| Crystal | Symmetry | Method | Result |
|---|---|---|---|
| CNVZr | R-3m | PBEsol+DMFT | Sommerfeld coefficient γ 5.536 mJ/(mol K²) |
| Ca2Ir3O9 | Im-3 | r2SCAN | hull distance 65 meV/atom; cohesive energy of the solid 5.20 eV/atom; N(EF) 0.23 per eV per atom; bare electronic specific heat coefficient γ 7.7 mJ/(mol K²); calculated density 6.76 g/cc; spin-orbit-corrected formation energy per atom -1.575 eV/atom |